[r2SCAN+rVV10] palladium hafnium telluride PdHfTe2 (No. 14): bulk modulus = 31 GPa
[PBEsol+SOC] iron zinc germanide Fe6ZnGe (No. 123), +1.6% biaxial strain in the (001) plane, other dimensions held: density of states within about 0.2 eV of the Fermi level = 0.506 states/eV per atom, largest spin moment on one atom = 2.475 μB, largest orbital moment on one atom, in size = 0.065 μB
[DFT-r2SCAN] Sc2AlN (C2/c): states at the Fermi level = 0.33 per eV per atom
[DFT-r2SCAN] beryllium cadmium tin phosphide BeCdSn2P4 (No. 82), (001)-oriented surface, terminated by a half-occupied layer of P over BeSn, from the bulk band edges: surface ionization energy = 5.46 eV